[r2SCAN] MgPdSn in P-62m, No. 189: permittivity at 633 nm (ε1) = -5.4, permittivity at 633 nm (ε2) = 17
[r2SCAN+U+rVV10] Cs₂KVBr₆ in Fm-3m, No. 225: effective density of valence states at 300 K = 4e+20 per cm³, distance to the next valence band of its spin = 0.02 eV, distance to the valence top of the other spin = 0.27 eV
[r2SCAN] MnFe3Rh4 in P4/mmm: electrons per atom (filled shells, Mn 3d) = 5.5, band centre from the Fermi level (filled shells, Mn 3d) = -2.79 eV, electrons per atom (filled shells, Fe 3d) = 6.4, band centre from the Fermi level (filled shells, Fe 3d) = -4.15 eV, electrons per atom (filled shells, Rh 4d) = 8.4, band centre from the Fermi level (filled shells, Rh 4d) = -3.14 eV
[r2SCAN] trigonal Rb₂GeF₆: vibrational free energy (50 K) = 48 meV/atom, vibrational free energy (100 K) = 44 meV/atom, vibrational free energy (200 K) = 27 meV/atom, vibrational free energy (298 K) = 1 meV/atom, vibrational free energy (600 K) = -117 meV/atom, vibrational free energy (1000 K) = -331 meV/atom